DFT results

- LaLuIn2O6 (I-42m): r2SCAN unit cell volume (20 atoms) 268.2 Å³, volume per atom 13.41 Å³
- iron(II) iodide (P-3m1): optB88-vdW unit cell volume (Z = 1) 92.94 Å³
- Cs3AgBr4 (Pm-3m): PBEsol cell volume (Z = 1) 327.5 Å³, volume per atom 40.93 Å³
- CsTiBr3 (Pm-3m): r2SCAN+rVV10 cell volume V (5 atoms) 154.6 Å³
- Sn2GeSSe5 (Cm): r2SCAN+D3(BJ) volume of the unit cell (18 atoms) 445.1 Å³
- wurtz-kesterite copper zinc silicon selenide: r2SCAN+rVV10 unit cell volume (16 atoms) 333.8 Å³
- NbRu8 (I4/mmm): r2SCAN unit cell volume (Z = 2) 253.6 Å³
- Hg3S2Se (Cm): vdW-DF2 unit cell volume (24 atoms) 736.6 Å³, volume per atom 30.69 Å³
- ScZrSi2P2 (P4mm): PET-MAD-S 1.6 (machine-learned potential) cell volume 103.8 Å³, number of formula units Z 1
- CuMgNi3O5 (C2/m): r2SCAN conventional cell volume 368.0 Å³, number of formula units Z 4
- La3Cu2Zn2P4 (P-3m1): r2SCAN unit cell volume 219.6 Å³, number of atoms in the cell 11, volume per atom 19.96 Å³
- PdCo2Si4 (R-3m): r2SCAN unit-cell volume (hexagonal axes, Z = 3) 280.1 Å³